Calculated properties

| Formula | Symmetry | Theory | Conventional cell volume (14 atoms) [Å³] |
|---|---|---|---|
| monoclinic Br4Cl4LiMn2Na3 | Pm | HSE06 | 363.9 |